{"compound": "Zr3RhCu2", "space_group": "Cmmm", "method": "DFT-r2SCAN", "wavelength (dip in reflectance) [nm]": 420, "reflectance (dip in reflectance) [%]": 35}
{"compound": "PuNi", "space_group": "Cmcm", "method": "DFT-r2SCAN", "states at the Fermi level per eV per atom of its element (Pu 6d)": 0.49, "states at the Fermi level per eV per atom of its element (Pu 5f)": 2.12, "states at the Fermi level per eV per atom of its element (Ni 3d)": 0.31}
{"compound": "La5Ag2Sn", "space_group": "I4/mcm", "method": "HSEsol", "density of states within about 0.4 eV of the Fermi level [states/eV per atom]": 0.977}
{"compound": "Ca2CoTiO6", "space_group": "P21/c", "method": "r²SCAN+U", "remark": "without LO-TO splitting", "highest zone-center phonon frequency [cm-1]": 778}
{"compound": "Sc4TiN4", "space_group": "I4/m", "method": "MACE-MPA-0 (machine-learned potential)", "elastic constant C44 [GPa]": 116.9, "Poisson's ratio (Hill average)": 0.198, "longitudinal speed of sound in a polycrystal [km/s]": 8.605, "transverse speed of sound in a polycrystal [km/s]": 5.279, "elastic Debye temperature [K]": 747.7}
{"compound": "Sr2AsI", "space_group": "R-3m", "system": "-1.5% uniaxial strain along [1-100]", "method": "DFT-PBEsol", "energy relative to the unstrained cell [meV/atom]": 1.169, "uniaxial stress, positive in tension [GPa]": -0.715}
{"compound": "CdZnBe2Te4", "space_group": "I-4", "method": "r²SCAN+rVV10", "formation energy [eV/atom]": -0.47}
{"compound": "KNa2NpCl6", "space_group": "R3", "method": "r²SCAN+rVV10", "site moments (Np) [μB]": 3.69}
{"compound": "TiSi4C5", "space_group": "P3m1", "method": "DFT-r2SCAN", "formation energy [eV/atom]": -0.29}
{"compound": "SrIrCuZn", "space_group": "R3m", "system": "-1% uniaxial strain along [1-100]", "method": "DFT-r2SCAN", "lattice constant a [Å]": 4.293, "lattice constant c [Å]": 15.77, "density [g/cm³]": 8.031, "mean distance to the nearest neighbour [Å]": 2.594, "shortest distance from Sr to its first shell of neighbours [Å]": 2.903, "longest distance from Sr to its first shell of neighbours [Å]": 3.750}
{"compound": "CsVF4", "space_group": "P2/c", "system": "temperature: 300 K", "method": "r²SCAN+U", "median speed (heat carriers along the best direction) [km/s]": 1.6, "median lifetime (heat carriers along the best direction) [ps]": 0.78}
{"compound": "La2TaNbO8", "space_group": "C2", "method": "DFT-r2SCAN", "formation energy [eV/atom]": -3.53}